compound; symmetry; theory; elastic Debye temperature [K]
ZrAuIn; P63/mmc; PET-OMAD-S (machine-learned potential); 197.5
SrCaSn2Te2S2; P2/m; PET-OMat-S (machine-learned potential); 241.9
VAu3SSe3; R3m, #160; r²SCAN; 163.3
InGaAlAs3 (indium gallium aluminum arsenide); P3m1, #156; GGA-PBEsol; 304.4